Computed values

Within DFT (r2SCAN), a (010) slab of ethanedinitrile [Pbca, orthorhombic] is found to have a surface energy of 0.0 J/m².